First-principles data

Within PBE, κ-Co3AlC in Pm-3m is found to have a conventional cell volume of 51.32 Å³ and a number of atoms in the cell of 5. Within r2SCAN, Ba2 I1 Sb1 in #166 is found to have a unit cell volume (hexagonal axes) of 557.4 Å³, a number of atoms in the cell of 12 and a volume per atom of 46.45 Å³.